Within r2SCAN, Hf3NiPt2GaAl2 (Amm2) is found to have an elastic constant (C11) of 229 GPa, an elastic constant (C12) of 137 GPa, an elastic constant (C13) of 135 GPa, an elastic constant (C22) of 279 GPa, an elastic constant (C23) of 104 GPa and an elastic constant (C33) of 280 GPa.
ZrZnAl (P-6m2) was studied in r2SCAN, where its elastic constant (C11) equals 232 GPa, its elastic constant (C12) equals 54.2 GPa, its elastic constant (C13) equals 74.7 GPa, its elastic constant (C33) equals 182 GPa and its elastic constant (C44) equals 107 GPa.
Mn16SiC4 (C2/m) was studied in r2SCAN, where its elastic constant (C44) equals 96.6 GPa, its elastic constant (C55) equals 99.4 GPa, its elastic constant (C66) equals 83.6 GPa, its elastic constant (C15) equals 10.3 GPa, its elastic constant (C25) equals -6.6 GPa and its elastic constant (C35) equals 23.2 GPa.
Within r2SCAN, In2AlF9 (P321) is found to have an elastic constant (C11) of 102 GPa, an elastic constant (C12) of 10.0 GPa, an elastic constant (C13) of 67.2 GPa, an elastic constant (C33) of 130 GPa, an elastic constant (C44) of 80.9 GPa and an elastic constant (C14) of -40.7 GPa.
Within r2SCAN, Ti2CoAs (P21/m) is found to have an elastic constant (C11) of 287 GPa, an elastic constant (C12) of 103 GPa, an elastic constant (C13) of 86.4 GPa, an elastic constant (C22) of 234 GPa, an elastic constant (C23) of 117 GPa and an elastic constant (C33) of 205 GPa.
Within r2SCAN, Ca3Mg3Zn2 (P-62m) is found to have an elastic constant (C11) of 49.7 GPa, an elastic constant (C12) of 24.1 GPa, an elastic constant (C13) of 27.5 GPa, an elastic constant (C33) of 37.0 GPa and an elastic constant (C44) of 21.0 GPa.
Sr2CoB10 (Pbam) was studied in r2SCAN, where its elastic constant (C11) equals 335 GPa, its elastic constant (C12) equals 97.6 GPa, its elastic constant (C13) equals 41.2 GPa, its elastic constant (C22) equals 347 GPa, its elastic constant (C23) equals 38.2 GPa and its elastic constant (C33) equals 405 GPa.
ZnMn3Cr8S16 (R3m) was studied in r2SCAN, where its elastic constant (C11) equals 147 GPa, its elastic constant (C12) equals 63.7 GPa, its elastic constant (C13) equals 57.5 GPa, its elastic constant (C33) equals 153 GPa, its elastic constant (C44) equals 35.4 GPa and its elastic constant (C14) equals -8.7 GPa.
Within r2SCAN, Al(SO4)(OH) (C2/c) is found to have an elastic constant (C46) of 5.5 GPa.
Within r2SCAN, GaAl2(PO4)3 (C2) is found to have an elastic constant (C11) of 67.5 GPa, an elastic constant (C12) of 14.6 GPa, an elastic constant (C13) of 19.4 GPa, an elastic constant (C22) of 67.0 GPa, an elastic constant (C23) of 17.7 GPa and an elastic constant (C33) of 95.7 GPa.
Within r2SCAN, CaAg2(SeO3)2 (C2/m) (remark: elastically unstable) is found to have an elastic constant (C46) of -3.7 GPa.
MnInSn2Se5 (Cmc21) was studied in r²SCAN+rVV10, where its elastic constant (C44) equals 12.2 GPa, its elastic constant (C55) equals 10.2 GPa and its elastic constant (C66) equals 13.6 GPa.
Within r2SCAN, Pd2P2O7 (C2/c) is found to have an elastic constant (C11) of 181 GPa, an elastic constant (C12) of 46.6 GPa, an elastic constant (C13) of 48.9 GPa, an elastic constant (C22) of 61.7 GPa, an elastic constant (C23) of 63.6 GPa and an elastic constant (C33) of 91.7 GPa.
Sr4Ta2O9 (P-3c1) was studied in r2SCAN, where its elastic constant (C11) equals 201 GPa, its elastic constant (C12) equals 112 GPa, its elastic constant (C13) equals 54.1 GPa, its elastic constant (C33) equals 149 GPa, its elastic constant (C44) equals 34.2 GPa and its elastic constant (C14) equals 9.4 GPa.
Hf2ON2 (P1) was studied in r2SCAN, where its elastic constant (C45) equals 6.8 GPa, its elastic constant (C46) equals 0.0 GPa and its elastic constant (C56) equals 0.0 GPa.
ScPd4Sn (C2/m) was studied in r2SCAN, where its elastic constant (C11) equals 200 GPa, its elastic constant (C12) equals 137 GPa, its elastic constant (C13) equals 106 GPa, its elastic constant (C22) equals 177 GPa, its elastic constant (C23) equals 148 GPa and its elastic constant (C33) equals 178 GPa.